DFT results

RuRh$_2$Ga$_3$ (P$\bar{3}$m1, no. 164) by SevenNet-l3i5 (machine-learned potential) -> Hill shear modulus 31.64 GPa, Hill Young's modulus E$_H$ 89.88 GPa, single-crystal elastic constant C11 235.8 GPa, single-crystal elastic constant C12 168.2 GPa, single-crystal elastic constant C13 159.1 GPa, single-crystal elastic constant C33 244.6 GPa
CsKIn$_2$O$_2$ (Cm, no. 8) by MACE-MPA-0 (machine-learned potential) -> Hill shear modulus 7.82 GPa, Hill Young's modulus E$_H$ 19.83 GPa, Poisson's ratio from the Hill-averaged bulk and shear moduli 0.268, longitudinal sound speed in the polycrystalline material 2.383 km/s, transverse sound velocity v$_t$ of the polycrystalline aggregate 1.341 km/s, Debye temperature from elastic constants 147.0 K
Ti2IrRhCo2Al2 (P-4m2) by PET-OMat-S (machine-learned potential) -> Hill shear modulus 73.90 GPa, Hill Young's modulus E$_H$ 195.9 GPa, single-crystal elastic constant C11 307.2 GPa, single-crystal elastic constant C12 95.81 GPa, single-crystal elastic constant C13 157.6 GPa, single-crystal elastic constant C33 247.5 GPa
LiAgPbSnS2Se2 (P1) by SevenNet-0 (machine-learned potential) -> Hill shear modulus 7.97 GPa, Hill Young's modulus E$_H$ 21.00 GPa, ω$_{max}$(Γ) of the simulation cell 303.1 1/cm, energy relative to the composition-weighted average of Li$_2$PbSnS$_2$Se$_2$ and Ag$_2$PbSnS$_2$Se$_2$ in their C2 forms 1.777 meV/atom, Poisson's ratio from the Hill-averaged bulk and shear moduli 0.317, longitudinal sound speed in the polycrystalline material 2.393 km/s
NiAgCu$_3$ (Cm, no. 8) by MACE-MPA-0 (machine-learned potential) -> Hill shear modulus 38.03 GPa, Hill Young's modulus E$_H$ 103.8 GPa, Poisson's ratio from the Hill-averaged bulk and shear moduli 0.364, longitudinal sound speed in the polycrystalline material 4.419 km/s, transverse sound velocity v$_t$ of the polycrystalline aggregate 2.041 km/s, Debye temperature from elastic constants 291.2 K
SrInF5 (P-1) by GGA-PBEsol -> Hill shear modulus 26.97 GPa, Hill Young's modulus E$_H$ 68.38 GPa, Poisson's ratio from the Hill-averaged bulk and shear moduli 0.268, longitudinal sound speed in the polycrystalline material 4.357 km/s, transverse sound velocity v$_t$ of the polycrystalline aggregate 2.454 km/s
half-Heusler ScPdBi (F-43m) by GGA-PBEsol -> Hill shear modulus 41.28 GPa, Hill Young's modulus E$_H$ 108.7 GPa, single-crystal elastic constant C11 143.9 GPa, single-crystal elastic constant C12 75.79 GPa, single-crystal elastic constant C44 46.94 GPa, Poisson's ratio from the Hill-averaged bulk and shear moduli 0.316
Hg$_2$Cd$_2$S$_3$Se (P4/mmm, no. 123) by MACE-MPA-0 (machine-learned potential) -> Hill shear modulus 24.05 GPa, Hill Young's modulus E$_H$ 64.20 GPa, single-crystal elastic constant C11 100.4 GPa, single-crystal elastic constant C12 52.64 GPa, single-crystal elastic constant C13 47.29 GPa, single-crystal elastic constant C33 89.67 GPa
Sr$_2$Sc$_2$O$_2$S$_3$ (C2/m, no. 12) by MACE-MPA-0+D3(BJ) (machine-learned potential) -> Hill shear modulus 38.39 GPa, Hill Young's modulus E$_H$ 96.14 GPa, Poisson's ratio from the Hill-averaged bulk and shear moduli 0.252, longitudinal sound speed in the polycrystalline material 5.511 km/s, transverse sound velocity v$_t$ of the polycrystalline aggregate 3.173 km/s, Debye temperature from elastic constants 392.9 K
K2LiMoO3F3 (R3) by PET-OMat-S (machine-learned potential) -> Hill shear modulus 11.94 GPa, Hill Young's modulus E$_H$ 32.20 GPa, single-crystal elastic constant C11 53.49 GPa, single-crystal elastic constant C12 28.92 GPa, single-crystal elastic constant C13 22.53 GPa, single-crystal elastic constant C33 62.99 GPa
BeZn$_6$Se$_7$ (R3m, no. 160) by PET-OMat-S (machine-learned potential) -> Hill shear modulus 28.85 GPa, Hill Young's modulus E$_H$ 74.13 GPa, single-crystal elastic constant C11 100.2 GPa, single-crystal elastic constant C12 37.86 GPa, single-crystal elastic constant C13 31.78 GPa, single-crystal elastic constant C33 113.3 GPa
NbCo3NiAg (R3m) by PET-OMat-S (machine-learned potential) -> Hill shear modulus 79.38 GPa, Hill Young's modulus E$_H$ 207.4 GPa, ω$_{max}$(Γ) of the simulation cell 357.8 1/cm, energy relative to the composition-weighted average of NbCo$_4$Ag and NbNi$_4$Ag in their F$\bar{4}$3m forms 9.400 meV/atom, Poisson's ratio from the Hill-averaged bulk and shear moduli 0.306, longitudinal sound speed in the polycrystalline material 5.491 km/s
SnGeSTe (Pm) by GGA-PBEsol -> Hill shear modulus 18.14 GPa, Hill Young's modulus E$_H$ 46.81 GPa, Poisson's ratio from the Hill-averaged bulk and shear moduli 0.290, longitudinal sound speed in the polycrystalline material 3.374 km/s, transverse sound velocity v$_t$ of the polycrystalline aggregate 1.835 km/s, Debye temperature from elastic constants 203.0 K
Cs2SbOF5 (I4mm) by GGA-PBEsol -> Hill shear modulus 5.28 GPa, Hill Young's modulus E$_H$ 14.05 GPa, single-crystal elastic constant C11 21.14 GPa, single-crystal elastic constant C12 10.94 GPa, single-crystal elastic constant C13 10.16 GPa
Sr$_2$TiIrO$_6$ (C2/m, no. 12), on the lattice of Sr2HfIrO6 by MACE-MPA-0 (machine-learned potential) -> Hill shear modulus 49.64 GPa, Hill Young's modulus E$_H$ 132.3 GPa, Poisson's ratio from the Hill-averaged bulk and shear moduli 0.332, longitudinal sound speed in the polycrystalline material 5.559 km/s, transverse sound velocity v$_t$ of the polycrystalline aggregate 2.787 km/s, Debye temperature from elastic constants 393.0 K
W$_2$Ta$_2$C$_3$ (C2/m, no. 12) by MACE-MPA-0 (machine-learned potential) -> Hill shear modulus 126.0 GPa, Hill Young's modulus E$_H$ 331.1 GPa, Poisson's ratio from the Hill-averaged bulk and shear moduli 0.314, longitudinal sound speed in the polycrystalline material 5.520 km/s, transverse sound velocity v$_t$ of the polycrystalline aggregate 2.874 km/s, Debye temperature from elastic constants 419.3 K